{"compound": "wurtzite GaAs", "system": "p-type transport", "method": "r2SCAN + SOC", "remark": "The undoped crystal's own electrons and holes change the coefficient by 10 μV/K or more up to 10¹⁸ per cm³ at 900 K, and the second set's often at heavier doping and lower temperature too. Those values hang on the gap, and on giving electrons and holes the same relaxation time. r2SCAN usually makes a gap too narrow. HSE06 gives these bands a gap of 1.23 eV", "Seebeck coefficient at 900 K (doping 1e+18 per cm³) [μV/K]": 551, "Seebeck coefficient at 900 K (doping 1e+19 per cm³) [μV/K]": 396, "Seebeck coefficient at 900 K (doping 1e+20 per cm³) [μV/K]": 216, "Seebeck coefficient at 900 K (doping 1e+21 per cm³) [μV/K]": 93}